Computed values

compound	symmetry	theory	result
CoPt₃Ni₂Si₃ (cobalt platinum nickel silicide)	#156	r2SCAN meta-GGA	conventional cell volume 126.9 Å³; number of atoms in the cell 9; volume per atom 14.09 Å³
GeSe	Pmmn	r2SCAN+rVV10	conventional cell volume 90.91 Å³; number of atoms in the cell 4
Cs₂CuTiCl₆ (cesium copper titanium chloride)	#139	HSE06 hybrid DFT	conventional cell volume 539.6 Å³; number of formula units Z 2
MgAlTi6N8	Fm-3m	DFT (PBEsol)	conventional cell volume (Z = 4) 590.7 Å³
intermetallic CaYLi₂Pb₂	#164	HSE06 hybrid DFT	conventional cell volume (Z = 1) 150.7 Å³; volume per atom 25.11 Å³
scheelite-type CaMoO₄	#88	PET-OMat-S (machine-learned potential)	conventional cell volume (Z = 4) 322.6 Å³
SnSSe	#8	PET-OMat-S+D3(BJ) (machine-learned potential)	conventional cell volume 437.9 Å³; number of formula units Z 6
SrCaTi₂N₄ (strontium calcium titanium nitride)	#99	PET-OMat-S (machine-learned potential)	conventional cell volume 113.7 Å³; number of formula units Z 1
intermetallic TiWAl₂	#139	r2SCAN meta-GGA	conventional cell volume 123.4 Å³; number of atoms in the cell 8; volume per atom 15.42 Å³
Ti₆WMoC₄ (titanium tungsten molybdenum carbide)	#160	DFT-LDA	conventional cell volume (hexagonal axes, 36 atoms) 441.5 Å³; volume per atom 12.26 Å³
Co₈Ge (cobalt germanide)	#148	r2SCAN meta-GGA	conventional cell volume (hexagonal axes) 303.5 Å³; number of formula units Z 3
Ca2SnTiO6	P4/mmm	AM05	conventional cell volume (10 atoms) 122.8 Å³
intermetallic HfIrAu₂	#123	rSCAN	conventional cell volume (4 atoms) 68.50 Å³
InGa₂N₃ (indium gallium nitride)	#156	GFN1-xTB (tight binding)	conventional cell volume 171.1 Å³; number of formula units Z 2
Ga2SnGeO7	Cm	r2SCAN meta-GGA	conventional cell volume 268.1 Å³; number of atoms in the cell 22; volume per atom 12.19 Å³
YAlO3	Pnma	r2SCAN meta-GGA	conventional cell volume (20 atoms) 203.5 Å³
Hf2ZrTiO8	P1	RPBE	conventional cell volume 141.8 Å³; number of formula units Z 1
CdO (cadmium oxide)	#225	LDA+U	conventional cell volume (Z = 4) 99.50 Å³
ZnGa₂Se₄ (zinc gallium selenide)	#111	DFT (PBEsol)	conventional cell volume 164.5 Å³; number of atoms in the cell 7
VBrF	#109	r2SCAN+U	conventional cell volume (24 atoms) 494.6 Å³
Pt2GeSi	Pmn21	CHGNet 0.3.0 (machine-learned potential)	conventional cell volume (8 atoms) 132.7 Å³
TaAlAg4	F-43m	HISS	conventional cell volume (Z = 4) 428.7 Å³
Sn₂GeSi₃N₈	#6	PET-OMAD-S (machine-learned potential)	conventional cell volume 176.3 Å³; number of formula units Z 1
Mg₃NiAs₂O₉	#12	PBE+U	conventional cell volume (60 atoms) 744.6 Å³